Calculated properties

Task: estimate the DFT-r2SCAN result for CoW (P63/mmc) (remark: the magnetic order is undecided).
Answer: total magnetic moment 0.00 μB/formula unit

Task: estimate the rVV10 result for Co3Cr5 (Cmmm) (remark: doubtful; another spin order may be lower).
Answer: total magnetic moment 1.55 μB/formula unit